{"formula": "PtNbTa", "sg": "Fmmm", "xc": "HSE", "volume of the unit cell [Å³]": 420.2, "number of atoms in the cell": 24}
{"formula": "ZnPd₄Sr₂Ge₃", "sg": "P-4m2", "xc": "SevenNet-0 (machine-learned potential)", "volume of the unit cell (Z = 1) [Å³]": 202.3}
{"formula": "Ta₂V", "sg": "I4/mmm", "xc": "HSE", "volume of the unit cell (6 atoms) [Å³]": 99.01, "volume per atom [Å³]": 16.50}
{"formula": "Hg₄Zn₂STe₅", "sg": "P3m1", "xc": "r2SCAN+rVV10+SOC", "volume of the unit cell [Å³]": 367.6, "number of formula units Z": 1, "volume per atom [Å³]": 30.64}
{"formula": "Ba3Mg4Ge4", "sg": "Immm", "xc": "r²SCAN", "volume of the unit cell [Å³]": 583.4, "number of formula units Z": 2}
{"formula": "SnCuNi₂", "sg": "I-4m2", "xc": "PET-OMat-S (machine-learned potential)", "volume of the unit cell (Z = 2) [Å³]": 106.8}
{"formula": "Fr2(NH3)H2", "sg": "Cm", "xc": "r²SCAN", "volume of the unit cell (16 atoms) [Å³]": 352.0}
{"formula": "RuSi (ruthenium monosilicide)", "sg": "P6₃/mmc", "xc": "GGA-PBE", "volume of the unit cell (Z = 2) [Å³]": 57.38, "volume per atom [Å³]": 14.34}